Simulation summary

[GGA-PBEsol] BaYAgSe₃(110) surface (space group Cmcm), 4.0 Å film: surface energy σ = 0.70 J/m2
[r²SCAN] Mn₂Al₂Sn₃Si₂ (space group Immm): atomic volume = 17.1 Å3/atom
[r²SCAN] ErCuSb₂ (space group P4/nmm): Er 5d partial density of states at the Fermi level per eV per Er atom = 0.24, Cu 3d partial density of states at the Fermi level per eV per Cu atom = 0.094, Sb 5s partial density of states at the Fermi level per eV per Sb atom = 0.029, Sb 5p partial density of states at the Fermi level per eV per Sb atom = 0.36
[r2SCAN+rVV10] Mg₂Ga₂S₅ (space group P-3m1): lattice thermal conductivity along the a axis at room temperature from the Boltzmann transport equation with r2SCAN = 14.12 W m-1 K-1, phonon thermal conductivity along b at room temperature from r²SCAN Boltzmann transport calculations = 14.12 W m-1 K-1, c-axis lattice thermal conductivity at room temperature from the Boltzmann transport equation with r2SCAN = 1.49 W m-1 K-1, phonon MFP at 50% of cumulative κL at room temperature from the Boltzmann transport equation with r2SCAN = 42.0 nm, isotope-pure κph at room temperature, averaged over directions (BTE, r2SCAN) = 10.16 W m-1 K-1, relative weight of four-phonon processes in the scattering of heat-conducting phonons at room temperature (r2SCAN Boltzmann transport) = 7.2 %
[r2SCAN+rVV10 and r2SCAN] BaV₂F₁₂ (space group C2): elastic stiffness constant C11 = 40.3 GPa, elastic stiffness constant C12 = 13.9 GPa, elastic stiffness constant C13 = 11.0 GPa, elastic stiffness constant C22 = 46.5 GPa, elastic stiffness constant C23 = 10.6 GPa, elastic stiffness constant C33 = 42.2 GPa
[r²SCAN] Sn₄SSe₂Te (space group C2/m): mean distance d_avg of the 6 nearest atoms from the Sn site = 3.032 Å
[strained cells' stresses (r2SCAN)] Li2Ti2CoIrSi2 (space group I-42d), temperature: 900, bands: hse06, carriers: holes, doping: 19: longitudinal modulus M passed to AMSET = 315 GPa
[r2SCAN+SOC] CuGa₃As₂Te₂ (space group P-4m2) (remark: The undoped crystal's own electrons and holes change the coefficient by 10 μV/K or more up to 10¹⁹ per cm³ at 600 K and up to 10¹⁹ at 900 K, and the second set's often at heavier doping and lower temperature too. Those values, of which some even have their sign reversed, hang on the gap, and on giving electrons and holes the same relaxation time. r2SCAN usually makes a gap too narrow. HSE06 gives these bands a gap of 0.80 eV): intrinsic a-axis thermopower at room temperature = -303 μV/K, intrinsic a-axis thermopower at 600 K = -189 μV/K, intrinsic a-axis thermopower at 900 K = -144 μV/K, intrinsic Seebeck coefficient along the c axis at room temperature = -461 μV/K, intrinsic Seebeck coefficient along the c axis at 600 K = -288 μV/K, intrinsic Seebeck coefficient along the c axis at 900 K = -251 μV/K
[r2SCAN+rVV10] Y₄SiTeSe₂ (space group P2/m) (remark: metallic, and in good metals electrons carry most of the heat): bulk modulus divided by modulus of rigidity = 1.61, speed of sound (longitudinal) = 4.99 km/s, transverse elastic wave velocity vt = 2.91 km/s, average sound velocity = 3.22 km/s, ΘD = 326 K, glass limit of κ_lat = 0.69 W m-1 K-1
[r2SCAN+rVV10] ZnCl2 (space group P42/nmc): avg. on-site spring constant k of Zn = 126 N/m, avg. on-site spring constant k of Cl = 93 N/m
[TPSS] Sn₆GeSi₃ (space group R3m) (remark: doubtful: the k-mesh, or the interpolation on it, may be too coarse): near-Fermi-level density of states (DOS, window half-width ≈ 0.2 eV) = 0.110 states/eV per atom
[r2SCAN+U] GaVF₆ (space group R-3), at 300 K: cubic force at classical thermal amplitudes (% of harmonic) = 19, percentage contribution of four-phonon processes to the scattering of heat-carrying phonons = 8, percentage contribution of tunneling to thermal conductivity = 5